formula & space group & method & magnitude of the valence-band spin splitting [meV] & valence-band spin-splitting coefficient α [eV Å] & CB spin splitting [meV] & conduction-band spin-splitting coefficient α [eV Å] \\
\hline
AsBr5Cl6 & P-1 & r²SCAN with spin–orbit coupling & 0.00 & 0.00 & 0.00 & 0.00 \\